Simulation summary

Q: What does rVV10 give for tetragonal thallium fluoride (TlF) (space group P4/nmm) (under 1.5 GPa)?
A: The lowest zone-center optical phonon frequency (negative if imaginary) is 41.23 cm⁻¹.

Task: estimate the PET-OMat-S (machine-learned potential) result for the (10-10) surface of Ti5Ni7 (space group P-3m1) (12.4 Å film).
Answer: surface energy 2.07 J m-2

Task: estimate the r2SCAN+U result for nickel palladium uranium oxide (NiPdUO6) (space group P4_2nm).
Answer: splitting between the top valence band and the next same-spin band 0.00 eV

Task: estimate the r2SCAN shifted to the HSE06 gap+SOC result for tetragonal CsI<sub>2</sub>Tl (space group P4/mmm).
Answer: ordinary refractive index at 589 nm 2.31 and c-axis refractive index at 589 nm 2.29

Task: estimate the r2SCAN+rVV10 result for orthorhombic Cs<sub>2</sub>MgPo<sub>2</sub> (space group Ibam).
Answer: electron effective mass 0.22 m_e

Task: estimate the r2SCAN result for tetragonal Al<sub>2</sub>BeN<sub>4</sub>Si (space group I-42m) (remark: without LO-TO splitting).
Answer: highest optical phonon frequency at Γ 821 cm⁻¹

Q: What does r2SCAN+SOC give for trigonal HgSSn (space group P3m1) (remark: The undoped crystal's own electrons and holes change the coefficient by 10 μV/K or more up to 10¹⁹ per cm³ at 600 K and up to 10¹⁹ at 900 K, and the second set's often at heavier doping and lower temperature too. Those values, of which some even have their sign reversed, hang on the gap, and on giving electrons and holes the same relaxation time. r2SCAN usually makes a gap too narrow. HSE06 gives these bands a gap of 0.62 eV)?
A: The 300 K conductivity-to-relaxation-time ratio (undoped) is 0.0013 ×10¹⁸ per Ω m s, the 600 K conductivity-to-relaxation-time ratio (undoped) is 0.21 ×10¹⁸ per Ω m s and the 900 K conductivity-to-relaxation-time ratio (undoped) is 1.4 ×10¹⁸ per Ω m s.

Task: estimate the SCAN+rVV10 result for rhombohedral Eu<sub>3</sub>HgSTe<sub>3</sub> (space group R3m).
Answer: theoretical energy gap 0.00 eV

Q: What does HSE06 give for the O self-interstitial in a-O<sub>0.6</sub>Al<sub>0.4</sub> (remark: this method missed its lab check; a learned potential made the glass)?
A: The spread (1σ) across sites of the vertical defect level above E<sub>v</sub> for charge +1 to 0 is 0.90 eV and the spread (1σ) across sites of the vertical defect level above E<sub>v</sub> for charge -1 to -2 is 0.66 eV.

Task: estimate the r2SCAN+rVV10 result for Pd(001)/Bi<sub>2</sub>O<sub>3</sub>(−101) (bismite structure) (remark: this method failed a lab check: a work of adhesion's change between two substrates).
Answer: work of separation (WoS) 1.21 J m-2, W<sub>ad</sub> (capped at 2γ_metal) 1.21 J m-2 and wetting angle θ 115 °

Q: What does r2SCAN give for ZrCo4Pd (space group F-43m)?
A: The principal EFG component V<sub>zz</sub> at the Zr site is 0.00 ×10²¹ V/m², the principal EFG component V<sub>zz</sub> at the Co site is -3.99 ×10²¹ V/m², the asymmetry parameter of the electric field gradient at Co is 0.00, the absolute value of eQV_zz/h at the cobalt nucleus is 40.6 MHz, the frequency of the uppermost Co NQR line is 8.69 MHz and the principal EFG component V<sub>zz</sub> at the Pd site is 0.00 ×10²¹ V/m².

Task: estimate the r2SCAN result for tetragonal BrCl<sub>5</sub>Cs<sub>2</sub>Po (space group I4mm) (+3% (100) biaxial strain, out-of-plane dimension fixed).
Answer: lowest zone-center optical phonon frequency (negative if imaginary) 21.21 cm⁻¹, average high-frequency dielectric constant 2.944 and direction-averaged n(0) 1.716